{"compound": "Cs2SiP2", "space_group": "Ibam", "method": "r2SCAN+rVV10", "electron density of states mass [m_e]": 2.2, "effective density of conduction states at 300 K [per cm³]": 8.3e+19, "distance to the next conduction band [eV]": 0.01, "hole mass [m_e]": 0.87, "hole density of states mass [m_e]": 1.0, "effective density of valence states at 300 K [per cm³]": 2.5e+19}